First-principles data

| Compound | Space group | Method | Mean atomic volume [Å³ per atom] |
|---|---|---|---|
| CoCr(BO3)2 | R-3 | r2SCAN+U | 8.3 |
| Sn5Ge3Si4 | P3m1 | MACE-MPA-0 (machine-learned potential) | 27.0 |
| Ca2BiNbO6 (calcium bismuth niobium oxide) | C2/m | DFT-r2SCAN | 14.0 |
| La-Ga-Sn compound La4GaSn3 | Pmm2 | DFT-r2SCAN | 31.3 |